Simulation summary

1. ScCrTaO6 in No. 102: r²SCAN+U volume 11.0 Å³ per atom
2. IrAgZnGa in F-43m: LDA volume 14.0 Å³ per atom
3. LiZrPtIn in F-43m, +1% biaxial strain in the (001) plane: PBEsol volume 17.0 Å³ per atom
4. InGaP2 in Cmmm: r²SCAN+D3(BJ)-ATM volume 23.9 Å³ per atom
5. TlPrP2Se6 in P21/c: r²SCAN+rVV10 volume 26.6 Å³ per atom
6. Ti8RhCu3 in No. 123: r2SCAN volume 15.3 Å³ per atom
7. RaVF6 in No. 12: r²SCAN+U volume 14.9 Å³ per atom
8. HfMn2As2 in No. 139, (110) biaxial strain, ε = +1%: PBEsol volume 14.7 Å³ per atom
9. C12H16N2OS in No. 2: r²SCAN+rVV10 volume 9.1 Å³ per atom
10. Li2CdI4 in No. 121: HSE06 volume 38.2 Å³ per atom
11. Ni5Ga2Si in No. 139: PBEsol volume 11.1 Å³ per atom
12. K2NpSnO6 in No. 225: r2SCAN volume 14.1 Å³ per atom
13. N in P42/mnm: PET-OMat-S+D3(BJ) (machine-learned potential) volume 20.7 Å³ per atom
14. VMnCo2 in No. 225: r2SCAN volume 11.9 Å³ per atom
15. Sc2IrIn8 in P4/mmm: r2SCAN volume 22.2 Å³ per atom
16. Hf6CoGa2 in No. 189, under 16 GPa: LDA volume 16.4 Å³ per atom